With HSE06 hybrid DFT, we obtain for Na2CaCoCl6 (#146) a computed energy gap of 4.61 eV.
Calculations on hole self-trapping in hexagonal diamond Si (#194) with r2SCAN meta-GGA (remark: no self-trapped carrier was found) yield a self-trapping energy of 0.00 eV.
With r2SCAN meta-GGA, we obtain for LaCrZr2N4 (#63) (remark: metallic, and in good metals electrons carry most of the heat) a Pugh's ductility index (B/G) of 1.77, a longitudinal acoustic velocity of 7.11 km/s, a transverse wave speed cT of 4.03 km/s, a Debye velocity of 4.48 km/s, a TD of 567 K and a minimum lattice thermal conductivity of 1.5 W/m-K.
Calculations on Mg3MoN4 (Pmn21) with r2SCAN+rVV10 yield a modulus of elasticity in shear of 59 GPa and a Young's modulus E of 153 GPa.